DFT results

formula  space group  system  theory  remark  result
1T-PdSe2  P-3m1  at 10 GPa  HSE06  -  minimum optical phonon frequency ω<sub>min</sub> at the Γ point (imaginary modes negative) 132.8 1/cm
ZrTe(10-10) [P-6m2] deposited on NiAs(10-10) [P6<sub>3</sub>/mmc]  -  -  r²SCAN+rVV10  -  work of separation (WoS) 0.40 J/m^2; shortest distance across the interface 3.07 Å; V<sub>CPD</sub> -0.41 eV
Ba5Ta4O15  P-3m1  at 600 K  r2SCAN  -  wavenumber below which vibrational modes carry 50% of the heat current 59 1/cm; wavenumber below which vibrational modes carry 90% of the heat current 328 1/cm
TaNi<sub>7</sub>Pt<sub>4</sub>  P-1  -  r2SCAN  -  Ta 5d projected DOS at the Fermi level (states/eV per Ta atom) 0.42; Ni 3d projected DOS at the Fermi level (states/eV per Ni atom) 0.98; Pt 5d projected DOS at the Fermi level (states/eV per Pt atom) 0.46
BiS<sub>2</sub>  C2/m  -  r2SCAN  -  r2SCAN electronic dielectric constant 11.67
K<sub>4</sub>NaCuO<sub>2</sub>S  P4/mmm  -  r²SCAN+rVV10  -  average Bader volume of K 22.5 Å3; average Bader volume of Na 10.5 Å3; average Bader volume of Cu 28.8 Å3; average Bader volume of O 17.6 Å3; average Bader volume of S 46.7 Å3
Ag<sub>2</sub>BiAsTe<sub>4</sub>  P2/m  -  r²SCAN+rVV10  -  D(E<sub>F</sub>) with spin-orbit interaction 0.20 per eV per atom
C<sub>6</sub>H<sub>4</sub>CsNO<sub>3</sub>  P2<sub>1</sub>/c  sulfur substituting for oxygen, on the 4e position, fractional coordinates 0.3, 0.07, 0.97  r²SCAN+rVV10 with HSE06 band edges  -  ZPL energy for electron capture by the +1 charge state 2.98 eV; E<sub>rel</sub> (e⁻ capture at q = +1) 0.69 eV; average phonon energy for electron capture in charge state +1 90 meV; classical electron capture barrier for charge state +1 1.88 eV; PL band maximum ħω_max for radiative capture of a CBM electron in charge state +1 2.29 eV; spectral width of the emission at T = 300 K (e⁻ capture, initial q = +1) 0.61 eV
AlGaN (6.25% Al)/AlGaN (50% Al) on a (0001) ZnO substrate  -  -  HSE06 with spin–orbit coupling  this method failed a lab check: barrier for holes  VBO (first layer relative to the second layer) 0.237 eV
K<sub>2</sub>AgU<sub>3</sub>Se<sub>8</sub>  Cm  -  r²SCAN+rVV10  -  net μ<sub>spin</sub> (SOC) 4.70 μB per formula unit
Mg<sub>3</sub>RhAl<sub>3</sub>Ge<sub>2</sub>  P-62m  -  r2SCAN  -  average Bader volume of Mg 6.2 Å3; average Bader volume of Rh 36.7 Å3; average Bader volume of Al 10.0 Å3; average Bader volume of Ge 35.2 Å3
Mg<sub>2</sub>Au<sub>5</sub>Ga  Pbam  -  r2SCAN  -  D(E<sub>F</sub>) with spin-orbit interaction 0.26 per eV per atom